formula; space group; theory; result
MoTe2 on GaS; -; r2SCAN+rVV10; "areal binding energy 14.39 meV/Å²; interface spacing 3.732 Å; interfacial dipole step ΔV 0.028 eV"
Ca3Ce2NpN6; C2/m; r2SCAN; "theoretical smallest direct gap 0.58 eV; theoretical band gap with SOC 0.44 eV"